First-principles data

CdSnGeAsP (P1), (001) surface, ending in half a plane of Cd over SnAs; r2SCAN; WF: 3.4 eV
Nb3Te4 (P63/m), (21-30) surface, ending in Nb over half a plane of Te, half a plane of Te, Nb, Te, Nb, Nb, Te, 2 Te, half a plane of Te and Te; r2SCAN+rVV10; WF: 3.8 eV
hexagonal CHf2Sb (11-20) (P63/mmc), film thickness 8.4 Å; BEEF-vdW; WF: 4.2 eV
cubic FeMn2Si (100) (F-43m), top layer MnFe, then MnSi; r2SCAN; WF: 4.2 eV